Simulation summary

formula	space group	theory	result
TlBa3US6	R-3c, No. 167	HSE06	theoretical min. direct gap 2.14 eV
ReS2O9Cl	P-1, No. 2	r2SCAN+rVV10	theoretical min. direct gap 2.93 eV; theoretical E_g (with SOC) 2.83 eV